Simulation summary

1. Zn2InSbO6 (space group C2/c, no. 15): HSE06 calculated least direct gap 2.99 eV, calculated band gap with spin-orbit coupling 2.88 eV, calculated least direct gap with spin-orbit coupling 2.99 eV